First-principles data

Q: What does r2SCAN+rVV10 give for Fe(110) on ZrO2(−111) (baddeleyite structure)?
A: The metal–substrate distance is 1.43 Å.

Task: estimate the r2SCAN+rVV10 result for Pd(111) on Ga2O3(100) (β-gallia structure).
Answer: metal–substrate distance 2.34 Å

Q: What does r2SCAN+rVV10 give for Pd(001) on La2O3(0001) (A-type sesquioxide structure)?
A: The metal–substrate distance is 1.92 Å.

Task: estimate the r2SCAN+rVV10 result for the Ca(111)/CoSi(110) interface.
Answer: metal–substrate distance 1.76 Å

Task: estimate the r2SCAN+rVV10 result for Cr(110) on Si3N4(10−10) (α-silicon nitride structure).
Answer: metal–substrate distance 1.73 Å

Task: estimate the r2SCAN+rVV10 result for the Pt3Sn(111)/Sc2Si2O7(111) interface.
Answer: metal–substrate distance 2.33 Å

Task: estimate the r2SCAN+rVV10 result for the Sc(0001)/ReB2(10−10) interface.
Answer: metal–substrate distance 1.90 Å

Q: What does r2SCAN+rVV10 give for Ir(001) on YAlO3(100) (orthorhombic perovskite structure)?
A: The metal–substrate distance is 1.90 Å.